Computed values

WPd6Pt2 in C2/m
functional: r2SCAN
imaginary dielectric function ε_2 (interband only) at 0.5 eV: 116
imaginary dielectric function ε_2 (interband only) at 0.75 eV: 78
imaginary dielectric function ε_2 (interband only) at 1 eV: 70
imaginary dielectric function ε_2 (interband only) at 1.25 eV: 57
imaginary dielectric function ε_2 (interband only) at 1.5 eV: 48
imaginary dielectric function ε_2 (interband only) at 2 eV: 36

cubic Na3Si17 in Fd-3m
functional: r2SCAN
imaginary dielectric function ε_2 (interband only) at 3 eV: 10
imaginary dielectric function ε_2 (interband only) at 5 eV: 15

hexagonal GaVTiC in P-6m2
functional: r2SCAN
imaginary dielectric function ε_2 (interband only) at 3 eV: 16
imaginary dielectric function ε_2 (interband only) at 5 eV: 16

orthorhombic Ag5Pt5Sr2 in Pmmm
functional: r2SCAN
imaginary dielectric function ε_2 (interband only) at 3 eV: 11
imaginary dielectric function ε_2 (interband only) at 5 eV: 3.9